Compound	Space group	Theory	Minimum Ni–Br interatomic distance [Å]	Minimum Ce–Br interatomic distance [Å]
CeNiBr6	P-31m	r²SCAN+U+rVV10	2.58	2.78